Calculated properties

PBEsol predicts that β-SiC has a volume of the unit cell of 83.98 Å³ and a number of atoms in the cell of 8. PET-MAD-S 1.6 (machine-learned potential) gives PtPdSi in F-43m a volume of the unit cell of 183.7 Å³ and a number of formula units Z of 4. HSE06 gives Zn₃Al in P6̄m2 a volume of the unit cell (Z = 1) of 62.96 Å³. PBEsol predicts that AgCuAl3 in Imm2 has a volume of the unit cell of 151.1 Å³ and a number of atoms in the cell of 10. HSE06 predicts that YNiHgGe₂ in I4̄m2 has a volume of the unit cell of 185.3 Å³, a number of formula units Z of 2 and a volume per atom of 18.53 Å³. HSE06 predicts that InGa₃Se₄Te₄ in P1 has a volume of the unit cell of 350.9 Å³ and a number of formula units Z of 1. LDA gives half-Heusler MgCuSb a volume of the unit cell of 225.0 Å³, a number of atoms in the cell of 12 and a volume per atom of 18.75 Å³. PBEsol gives Pd₂Cd in P1̄ a volume of the unit cell (6 atoms) of 94.89 Å³. r²SCAN gives Ba₆Sr₃Pt in Cmcm a volume of the unit cell of 2322 Å³ and a number of formula units Z of 4. SCAN+rVV10 gives Na₂BaP₂ in I4/mmm a volume of the unit cell of 243.9 Å³ and a number of atoms in the cell of 10. LDA predicts that Y₂AsPO₈ in I4̄m2 has a volume of the unit cell of 290.0 Å³, a number of formula units Z of 2 and a volume per atom of 12.08 Å³. PBEsol gives Mg3Zn2 in Immm (remark: doubtful: it relaxed to a cell whose proportions differ from the given one's by over 8%) a volume of the unit cell of 189.5 Å³, a number of formula units Z of 2 and a volume per atom of 18.95 Å³. TPSS predicts that face-centered cubic Rh has a volume of the unit cell of 55.01 Å³ and a number of atoms in the cell of 4. WC predicts that K₂MgGeTe₄ in I4̄2m has a volume of the unit cell (Z = 2) of 508.7 Å³. r2SCAN+rVV10 gives Zr₃Pt₃Sb₄ in I4̄3d a volume of the unit cell of 834.0 Å³ and a number of formula units Z of 4. r²SCAN predicts that Ba2HgSn in Fm-3m has a volume of the unit cell (16 atoms) of 602.4 Å³.